First-principles data

Calculations on a neutral Cr vacancy in CuNiCr4Se8 [F-43m] (Cr-rich) with DFT-r2SCAN yield a formation energy before relaxation of 3.93 eV.
With DFT-r2SCAN, we obtain for a neutral Se vacancy in rock-salt MgSe [Fm-3m] (Se-rich) a formation energy before relaxation of 4.58 eV and a change in net magnetisation of 0.0 μB.
Calculations on the neutral Te vacancy in CoHo6Te2 [P-62m] (tellurium chemical potential at its upper limit) with r2SCAN+rVV10 yield a formation energy before relaxation of 4.69 eV.
With DFT-r2SCAN, we obtain for the neutral Rh vacancy in Rh3La2Si5 [Ibam] (8j site at (0.11, 0.64, 0), Rh-rich conditions) a formation energy before relaxation of 3.13 eV and a change in net magnetisation of 0.0 μB.
With DFT-r2SCAN, we obtain for the neutral Mg vacancy in BiMg2O6P [Cmcm] (magnesium chemical potential at its upper limit) a formation energy before relaxation of 10.45 eV and a change in net magnetisation of 0.0 μB.
Calculations on a neutral Sn vacancy in EuHgSn [P63mc] (Sn-rich) with DFT-r2SCAN yield a formation energy before relaxation of 1.87 eV and a change in net magnetisation of -0.1 μB.
With DFT-r2SCAN, we obtain for the neutral Co vacancy in Ga3RuCo2 [P4/mmm] (cobalt chemical potential at its upper limit) a formation energy before relaxation of 0.51 eV and a change in net magnetisation of 1.1 μB.
With DFT-r2SCAN, we obtain for the neutral Be vacancy in Sn2CdBeP4 [I-4] (beryllium chemical potential at its upper limit) a formation energy before relaxation of 3.31 eV and a change in net magnetisation of 0.0 μB.
Calculations on a neutral As vacancy in InAl3As4 [P-43m] (As-rich) with DFT-r2SCAN yield a formation energy before relaxation of 4.63 eV and a change in net magnetisation of 1 μB.
With DFT-r2SCAN, we obtain for the neutral Ge vacancy in ε1-Cu3Ge [Pmmn] (germanium chemical potential at its upper limit) a formation energy before relaxation of 1.32 eV.
Calculations on a neutral Si vacancy in V3SiC [Cmcm] (Si-rich) with DFT-r2SCAN yield a formation energy before relaxation of 3.23 eV and a change in net magnetisation of 0.0 μB.
With DFT-r2SCAN, we obtain for the neutral Mn vacancy in MnNb8 [I4/mmm] (manganese chemical potential at its upper limit) a formation energy before relaxation of 2.61 eV and a change in net magnetisation of -1 μB.